Simulation summary

Formula & Space group & System & Method & Calculated band gap [eV] \\
\hline
In3P2Sb & No. 139 & at 3 GPa & HISS & 0.00 \\
LaYO2(O2) & No. 8 & start: r²SCAN & GW (G₀W₀@r2SCAN) & 6.07 \\
Al4NP3(11-20) & No. 160 & 5.5 Å film & HISS & 1.59 \\
Tl(OH)3 & R-3 & - & DFT-HSE06 & 2.18 \\
Sc4AlC2Bi & No. 187 & - & DFT-r2SCAN & 0.00 \\
PbVO3 (lead vanadium oxide) & No. 11 & spins ferromagnetic & DFT-PBEsol & 0.25 \\
TaHf7N4 & P3m1 & +1.6% biaxial strain in the (0001) plane & r2SCAN+rVV10+SOC & 0.00 \\
C10H6N4O4 & No. 14 & - & DFT-HSE06 & 3.09 \\